Simulation summary

Within r2SCAN, Ba2Pd6SnGe (C2/m) is found to have an unscreened Drude ħω_p of 3.39 eV, a minimum unscreened ħω_p over polarizations of 3.32 eV, a ħω of the lowest plasmon of 10.21 eV, an opaque-surface solar absorptance α_sol of 47 %, a daylight transmittance of a 10 nm film of 27 % and a spectral width of the hyperbolic regime of 0.00 eV.
Within r2SCAN, the (100) PbZrO3 surface (Amm2) (PbO-terminated, with ZrO2 beneath, from the bulk band edges) is found to have a surface ionization potential (IP) of 5.59 eV.